Formula	Symmetry	System	Theory	Result
Ti3Pt5	Ibam	neutral Pt vacancy defect (Vac(Pt)), site 8g at 0 0.24 0.25, Pt-rich	r2SCAN meta-GGA	unrelaxed defect formation energy 2.69 eV; change in total magnetic moment 0.0 μ_B
Sc6ZnP2S3	C2/m	-	r2SCAN meta-GGA	real dielectric function ε1(633 nm) -1.3; imaginary dielectric function ε2(633 nm) 8.7